{"formula": "SnAu4Ag5", "sg": "C2/m", "xc": "r²SCAN", "unit cell volume (Z = 2) [Å³]": 360.8, "volume per atom [Å³]": 18.04}
{"formula": "InBAlAs3", "sg": "Imm2", "xc": "PET-OMAD-S (machine-learned potential)", "cell volume V (Z = 2) [Å³]": 253.1}
{"formula": "F", "sg": "R-3m", "xc": "rVV10", "remark": "doubtful: two programs disagree under rVV10", "conventional cell volume (hexagonal axes, 6 atoms) [Å³]": 79.79}
{"formula": "beta-K2SO4-type Cs2SeO4", "xc": "r2SCAN+rVV10", "unit-cell volume [Å³]": 589.7, "number of formula units Z": 4}
{"formula": "Ni7O8", "sg": "Fm-3m", "xc": "r2SCAN+U", "conventional cell volume [Å³]": 571.2, "number of formula units Z": 4}
{"formula": "GaV4CdC2", "sg": "P-6m2", "xc": "N12", "unit cell volume [Å³]": 97.53, "number of formula units Z": 1}
{"formula": "Mo", "xc": "r²SCAN", "conventional cell volume [Å³]": 31.29, "number of atoms in the cell": 2}
{"formula": "ZnCu2Sr2O2S2", "sg": "I4/mmm", "xc": "HSE", "unit cell volume (Z = 2) [Å³]": 285.7}
{"formula": "Al2CuRh", "sg": "P4/mmm", "xc": "GGA-PBE", "cell volume V [Å³]": 54.18, "number of formula units Z": 1}
{"formula": "Mo2Ti2S5Se3", "sg": "Cm", "xc": "r2SCAN+D3(BJ)", "volume of the unit cell [Å³]": 459.8, "number of formula units Z": 2}
{"formula": "Ga2SrSe4", "sg": "Cccm", "xc": "CHGNet 0.3.0 (machine-learned potential)", "unit-cell volume [Å³]": 794.4, "number of formula units Z": 4}
{"formula": "CaCl2-type CaBr2", "sg": "Pnnm", "xc": "GGA-PBEsol", "cell volume [Å³]": 191.2, "number of atoms in the cell": 6, "volume per atom [Å³]": 31.87}
{"formula": "NbScSe4", "sg": "P2/c", "xc": "GGA-PBEsol", "unit-cell volume (12 atoms) [Å³]": 276.4}
{"formula": "Ga6Ca", "sg": "P4/mmm", "xc": "r²SCAN", "unit cell volume (Z = 2) [Å³]": 277.6}
{"formula": "α-Sb2Te3", "xc": "r2SCAN+D4", "unit cell volume (hexagonal axes) [Å³]": 496.1, "number of formula units Z": 3, "volume per atom [Å³]": 33.07}
{"formula": "LaNiCuZn", "sg": "R3m", "xc": "PET-OMat-S (machine-learned potential)", "unit cell volume (hexagonal axes, Z = 3) [Å³]": 226.3}